Computed values

Crystal; Space group; Functional; Powder SHG coefficient [pm/V]; Largest nonlinear optical coefficient d with fundamental and second harmonic polarised in the same direction [pm/V]; Nonlinear optical Miller delta δM [pm/V]
Ca3Ga3SbSi2O14; P321; r²SCAN; 0.74; 1.08; 0.076
LaCoTeO6; P312, trigonal; r²SCAN; 2.79; 4.04; 0.068
ordered Cd0.5Zn0.5Te0.75Se0.25; C2, monoclinic; r²SCAN; 44.0; 63.1; 0.163
NaAg(NO2)2; Fdd2, orthorhombic; r²SCAN; 5.55; 9.05; 0.921